Computed values

Crystal, Symmetry, Functional, Result, measured
TiMn₂, P6₃/mmc, DFT (r2SCAN), heat capacity Cv at 50 K 9.9 J/(mol K); heat capacity Cv at 100 K 37.2 J/(mol K); heat capacity Cv at 200 K 61.5 J/(mol K); heat capacity Cv at 298 K 68.4 J/(mol K); heat capacity Cv at 600 K 73.2 J/(mol K); heat capacity Cv at 1000 K 74.1 J/(mol K), -
gold diantimonide (AuSb2), Pnnm, r²SCAN+rVV10, ΔE_hull 25 meV/atom; atomisation energy per atom 3.16 eV/atom; density of states at the Fermi energy 0.44 per eV per atom; γ_band 3.09 mJ/(mol K²); density 9.33 g/cm3; E_form (SOC) -0.044 eV/atom, "AuSb2 (Pa-3): formation enthalpy -19.5 kJ/mol, or -0.0674 eV/atom (298 K); AuSb2 (aurostibite, Pa-3): density 9.91 g/cm³ (from X-ray cell)"